{"formula": "CsRbSe", "sg": "Pnma", "xc": "r2SCAN+rVV10", "electric field gradient Vzz at Cs [×10²¹ V/m²]": 4.83, "EFG asymmetry (Cs)": 0.43, "absolute value of the nuclear quadrupole coupling constant of cesium [MHz]": 0.400, "max. NQR freq. (Cs) [MHz]": 0.084, "electric field gradient Vzz at Rb [×10²¹ V/m²]": -2.33, "EFG asymmetry (Rb)": 0.69}
{"formula": "FeTlNaCl5", "sg": "No. 15", "xc": "r2SCAN+U+rVV10", "electric field gradient Vzz at Fe [×10²¹ V/m²]": -1.76, "EFG asymmetry (Fe)": 0.85}